Calculated properties

Task: estimate the r2SCAN meta-GGA result for trigonal SrZnO2 (P3121, #152).
Answer: E above hull 27 meV per atom, cohesive energy 4.53 eV per atom and calculated density 5.06 g/cc